Calculated properties

Ca2HfSnO6 (Fm-3m) by SevenNet-0 (machine-learned potential) → unit-cell volume 544.4 Å³, number of atoms in the cell 40
Ac6WO12 (R-3) by DFT-r2SCAN → unit cell volume (hexagonal axes) 1005 Å³, number of atoms in the cell 57, volume per atom 17.63 Å³